First-principles data

Within DFT-PBEsol, Be2Zn3S3Se2 [R3m] is found to have a unit cell volume (hexagonal axes) of 551.3 Å³ and a number of atoms in the cell of 30.
As2B2GaP [P3m1] was studied in DFT-PBEsol, where its unit cell volume (6 atoms) equals 93.50 Å³ and its volume per atom equals 15.58 Å³.
Within DFT-HSE06, AgSc4Zr [P4/mmm] is found to have a unit cell volume (6 atoms) of 140.8 Å³.
Within PET-MAD-S 1.6 (machine-learned potential), Rb3OI [Pm-3m] is found to have a unit cell volume of 173.0 Å³ and a number of formula units Z of 1.
Within GFN1-xTB (tight binding), As2Ga2In3P3 [Cm] is found to have a unit cell volume of 499.7 Å³ and a number of formula units Z of 2.
Within DFT-PBEsol, Al11Cr4 [P-1] (remark: doubtful: the cell's symmetry or starting geometry may have kept it from a lower structure) is found to have a unit cell volume (Z = 1) of 215.9 Å³.
Within r²SCAN+rVV10, MoS3Sn2Te3 [P3m1] is found to have a unit cell volume of 230.0 Å³ and a number of atoms in the cell of 9.
Within DFT-r2SCAN, Ag3Bi4Dy3 [I-43d] is found to have a unit cell volume (Z = 4) of 1032 Å³.
InB3P2As2 [P3m1] was studied in DFT-PBEsol, where its unit cell volume equals 123.9 Å³ and its number of formula units Z equals 1.
Cu3Ru5 [P-6m2] was studied in DFT-r2SCAN, where its unit cell volume equals 103.8 Å³ and its number of atoms in the cell equals 8.
Within DFT-r2SCAN, K3Cu8S6 [C2/m] is found to have a unit cell volume (Z = 2) of 622.9 Å³.
Within DFT-r2SCAN, TaTi2Tl [Cmcm] is found to have a unit cell volume of 291.2 Å³ and a number of formula units Z of 4.
Al2Ga4N3P3 [C222] was studied in DFT-r2SCAN, where its unit cell volume equals 362.4 Å³ and its number of formula units Z equals 2.
Within AM05, chalcopyrite AgAlS2 is found to have a unit cell volume (Z = 4) of 333.8 Å³.
Within DFT-HSE06, Mn4Pd8MgZnBi2 [C2/m] is found to have a unit cell volume of 533.2 Å³ and a number of formula units Z of 2.
Cl6MoW [C2] was studied in r²SCAN+U, where its unit cell volume equals 414.6 Å³ and its number of formula units Z equals 2.
Cr5Ge3 [I4/mcm] was studied in B3LYP, where its unit cell volume (Z = 4) equals 521.6 Å³ and its volume per atom equals 16.30 Å³.
Within r²SCAN+rVV10, Cs4O9Pt3Te2 [P31m] is found to have a unit cell volume of 354.4 Å³ and a number of formula units Z of 1.
AsBaCu [P-6m2] was studied in SevenNet-0 (machine-learned potential), where its unit cell volume (Z = 1) equals 77.45 Å³.
O11Sc2Ti4 [C2/m] was studied in DFT-HSE06, where its unit cell volume equals 398.0 Å³, its number of formula units Z equals 2 and its volume per atom equals 11.71 Å³.
Ho5In4Ni2 [Pbam] was studied in DFT-PBE, where its unit cell volume (Z = 2) equals 510.0 Å³ and its volume per atom equals 23.18 Å³.
Within PBE+D3(BJ), As3Ga4P [P-43m] is found to have a unit cell volume of 180.0 Å³ and a number of atoms in the cell of 8.
Within DFT-PBE, MoN2Ti3 [Imm2] is found to have a unit cell volume (Z = 2) of 150.7 Å³.
Co45N8Pt15 [P-3m1] was studied in DFT-r2SCAN, where its unit cell volume equals 769.8 Å³ and its number of formula units Z equals 1.